First-principles data

| crystal | symmetry | theory | remark | result |
|---|---|---|---|---|
| NiS(022̄1) (R3m) on a KO(010) (Cmce) substrate | - | r2SCAN+rVV10 with HSE06 band edges | this method failed a lab check: a barrier's change between two metals on one substrate | n-type barrier height 3.30 eV; p-type barrier height 0.94 eV |
| ordered Ba₀.₅Ca₀.₅Te | P4/mmm | r2SCAN meta-GGA | - | cell volume per atom 39 Å³/atom |